DFT results

| Formula | Symmetry | Method | Result |
|---|---|---|---|
| cubic Rh<sub>2</sub>HfSn intermetallic | Fm-3m | DFT-r2SCAN | states at Fermi level with spin-orbit coupling 0.74 per eV per atom |
| triclinic Nb<sub>6</sub>V<sub>2</sub>W intermetallic | P-1 | DFT-r2SCAN | states at Fermi level with spin-orbit coupling 0.94 per eV per atom; cohesive energy with spin-orbit coupling 6.08 eV/atom |
| tetragonal Ru<sub>2</sub>HfGa intermetallic | P4/mmm | DFT-r2SCAN | states at Fermi level with spin-orbit coupling 0.51 per eV per atom |
| monoclinic sodium copper antimonide Na<sub>3</sub>CuSb<sub>3</sub> | C2/m | r2SCAN+rVV10 | states at Fermi level with spin-orbit coupling 0.23 per eV per atom |
| orthorhombic Ca<sub>6</sub>AuZn<sub>5</sub> intermetallic | Cmmm | DFT-r2SCAN | states at Fermi level with spin-orbit coupling 0.61 per eV per atom |
| hexagonal scandium nickel antimonide ScNiSb | P6<sub>3</sub>/mmc | DFT-r2SCAN | states at Fermi level with spin-orbit coupling 0.54 per eV per atom |
| orthorhombic Ti<sub>6</sub>Nb<sub>5</sub>Pt intermetallic | Immm | DFT-r2SCAN | states at Fermi level with spin-orbit coupling 1.45 per eV per atom; cohesive energy with spin-orbit coupling 5.54 eV/atom |
| hexagonal Sc<sub>10</sub>Ge<sub>3</sub>Te<sub>3</sub> | P-62m | DFT-r2SCAN | states at Fermi level with spin-orbit coupling 0.54 per eV per atom |
| orthorhombic La<sub>5</sub>RuBi<sub>2</sub> intermetallic | Pnma | r2SCAN+rVV10 | states at Fermi level with spin-orbit coupling 0.88 per eV per atom |
| cubic copper tungsten telluride Cu<sub>3</sub>WTe<sub>4</sub> | P-43m | r2SCAN+rVV10 | states at Fermi level with spin-orbit coupling 0.64 per eV per atom |
| hexagonal ThMgHg intermetallic | P-62m | DFT-r2SCAN | states at Fermi level with spin-orbit coupling 0.20 per eV per atom |
| monoclinic copper mercury zirconium iodide CuHgZrI<sub>6</sub> | Cm | r2SCAN+rVV10 | states at Fermi level with spin-orbit coupling 0.16 per eV per atom |
| tetragonal Sc<sub>2</sub>NiPt intermetallic | P4/mmm | DFT-r2SCAN | states at Fermi level with spin-orbit coupling 0.61 per eV per atom; cohesive energy with spin-orbit coupling 5.31 eV/atom |
| cubic HoIr<sub>2</sub> intermetallic | Fd-3m | DFT-r2SCAN | states at Fermi level with spin-orbit coupling 0.64 per eV per atom |
| BaTi4Te8 | R-3m | r2SCAN+rVV10 | states at Fermi level with spin-orbit coupling 0.58 per eV per atom |
| monoclinic IrCuZn intermetallic | C2/m | DFT-r2SCAN | states at Fermi level with spin-orbit coupling 0.38 per eV per atom; cohesive energy with spin-orbit coupling 3.98 eV/atom |
| tetragonal IrPdZnSn intermetallic | I-4m2 | DFT-r2SCAN | states at Fermi level with spin-orbit coupling 0.31 per eV per atom |
| orthorhombic Sr<sub>2</sub>RhAuAl<sub>4</sub> intermetallic | Amm2 | DFT-r2SCAN | states at Fermi level with spin-orbit coupling 0.44 per eV per atom |
| tetragonal scandium titanium iridium boride Sc<sub>2</sub>TiIr<sub>5</sub>B<sub>2</sub> | P4/mbm | DFT-r2SCAN | states at Fermi level with spin-orbit coupling 0.24 per eV per atom; cohesive energy with spin-orbit coupling 6.65 eV/atom |
| Cs2Tl3Pb | C2/c | DFT-r2SCAN | states at Fermi level with spin-orbit coupling 0.58 per eV per atom |
| NbFe4Sn | F-43m | DFT-r2SCAN | states at Fermi level with spin-orbit coupling 0.23 per eV per atom |
| tetragonal VPt<sub>6</sub>Sn intermetallic | P4/mmm | DFT-r2SCAN | states at Fermi level with spin-orbit coupling 0.51 per eV per atom |
| tetragonal ordered Au<sub>3</sub>Ga<sub>0.5</sub>Al<sub>0.5</sub> | I4/mmm | DFT-r2SCAN | states at Fermi level with spin-orbit coupling 0.35 per eV per atom |
| tetragonal ZrPd<sub>6</sub>Au intermetallic | P4/mmm | DFT-r2SCAN | states at Fermi level with spin-orbit coupling 0.53 per eV per atom |